Simulation summary

* copper magnesium oxide (CuMg3O4) in C2/m, #12: a test of r2SCAN's magnetic order (no splitting calculated) average altermagnetic spin splitting (HSE06) 0.000 eV
* rhodium oxide (RhO2) in P42/mnm, #136, -1.5% biaxial strain in the (110) plane: DFT-PBE computed E_g 0.00 eV
* As2 B1 Ga1 in P-4m2, #115, -3.6% uniaxial strain along [110]: SCAN total energy per atom referenced to zero strain 9.403 meV per atom, axial stress under uniaxial loading (tensile positive) -4.545 GPa
* Ge1 In1 Te3 in R-3, #148, start: r²SCAN: GW (G₀W₀@r2SCAN) computed E_g 1.25 eV